Simulation summary

crystal & symmetry & functional & D(EF) [per eV per atom] \\
\hline
tetragonal Ti3Mo2Pd & P4/mmm & r2SCAN & 0.96 \\
rhombohedral Li3Si9B36C & R3m & r2SCAN & 0.27 \\
β-MgPd3 & Pm-3m & r2SCAN & 0.91 \\
trigonal Y3N2S & P-3m1 & r2SCAN & 0.18 \\
tetragonal CaScGe & P4/nmm & r2SCAN & 0.14 \\
monoclinic Ba2PtAuZn & P21/m & r2SCAN & 0.63 \\
Ba2Bi3 & Pnna & r2SCAN+rVV10 & 0.29 \\
orthorhombic Sc4RuGa3 & Pmm2 & r2SCAN & 0.66 \\
tetragonal Rh5Zn4Si & P4/mmm & r2SCAN & 0.31 \\
TaCu3Zn2 & P4/mmm & r2SCAN & 0.37 \\
tetragonal Ba3Cu2Zn & P4/mmm & r2SCAN & 0.95 \\
trigonal PtAuSn2 & P-3m1 & r2SCAN & 0.45 \\
orthorhombic Nb3RhN & Cmcm & r2SCAN & 0.76 \\
HfZrAgAu & P4mm & r2SCAN & 0.51 \\
monoclinic Ti6Pt5Cu & C2/m & r2SCAN & 0.66 \\
rhombohedral Y3Fe2Co7 & R-3m & r2SCAN & 0.63 \\